When Al2BaGeS6 (space group P1, #1) is calculated with r²SCAN, the ω_max is 505 cm^-1, the highest longitudinal-optic mode frequency at the Brillouin zone centre is 505 cm^-1, the arithmetic mean of the phonon frequencies is 243 cm^-1, the Debye temperature from the mean phonon frequency is 466 K, the widest gap in the phonon density of states is 80 cm^-1 and the phonon zero-point energy EZP is 45.1 meV atom⁻¹.
When C24H20BRb (space group I-42m, #121) is calculated with r2SCAN+rVV10, the ω_max is 3168 cm^-1, the arithmetic mean of the phonon frequencies is 1171 cm^-1, the Debye temperature from the mean phonon frequency is 2246 K, the widest gap in the phonon density of states is 1520 cm^-1, the phonon zero-point energy EZP is 217.7 meV atom⁻¹ and the specific heat capacity at constant volume cV (T = 298 K) is 0.956 J/(g K).